First-principles data

At the r2SCAN+rVV10 level, C5H8N2O3 in P21 shows a ΔE(VB1–VB2) of 0.01 eV.
According to DFT-HSE06, Ba2BiMnS5 in Cmc21 has a calculated band-gap energy of 0.63 eV.